Simulation summary

According to r2SCAN, europium(III) iodide (EuI3) (P63/m) (remark: another spin order may be lower) has a magnetic moment of 6.00 μB/formula unit.
At the r2SCAN level, ScFeGe (P-62m) shows a magnetic moment of 0.00 μB/formula unit.
At the PBEsol level, Cr3Co2SiN (Fd-3m) (remark: the magnetic order is undecided) shows a magnetic moment of 0.00 μB/formula unit.
At the r2SCAN level, Ti3PtN (Pm-3m) shows a magnetic moment of 0.00 μB/formula unit.
At the r2SCAN level, Tl2Pb7S10 (R3m) shows a magnetic moment of 0.00 μB/formula unit.
At the PBE level, LaFeAl2O6 (P4/mmm) (remark: another spin order may be lower) shows a magnetic moment of 5.0 μB/formula unit.
According to r2SCAN+rVV10, Sr3MgCd3 (C2/m) has a magnetic moment of 0.00 μB/formula unit.
At the r2SCAN level, CrV2O5 (Cc) shows a magnetic moment of 6.0 μB/formula unit.